First-principles data

trigonal RaIrPtO₆ [P312] | hybrid DFT (HSE06) (remark: doubtful: the run may have ended in a false, metastable or unconverged electronic or spin state) | largest spin moment on one atom 0.724 μB
AgNiI4 [C2] | DFT (r2SCAN) | largest spin moment on one atom 1.383 μB
monoclinic Ni₂Pd₈Ga [C2/m], spins ferromagnetic | DFT-LDA (remark: doubtful: the smearing may have much effect on the result) | largest spin moment on one atom 0.676 μB
alpha-tellurium dioxide, point defect Mo_Te, 25% Mo | DSH (remark: doubtful: differences from other cells or methods may come from unequal k-meshes, smearings or other settings) | largest spin moment on one atom 1.248 μB
tetragonal neodymium oxybromide [P4/nmm] | mBEEF | largest spin moment on one atom 2.840 μB
monoclinic FeNb₂S₆ [Cm], Cm order with 56% unlike pairs | HISS | largest spin moment on one atom 1.900 μB
trigonal InZnVF₆ [P312], spins ferromagnetic | DFT (PBEsol) | largest spin moment on one atom 1.516 μB
tetragonal FeMn₄ [I4/m], on the lattice of FeNi4 | hybrid DFT (HSE06) | largest spin moment on one atom 3.654 μB
monoclinic MnCdCl₂ [C2/m] | WC | largest spin moment on one atom 4.191 μB
trigonal BaInVF₆ [P3m1], spins parallel | DFT (r2SCAN) | largest spin moment on one atom 1.523 μB
trigonal copper(II) hexafluorosilicate [P-31c], on the lattice of CuGeF6 | DFT (r2SCAN) | largest spin moment on one atom 0.834 μB
orthorhombic MgCuSiO₄ [Imma] | hybrid DFT (HSE06) | largest spin moment on one atom 0.750 μB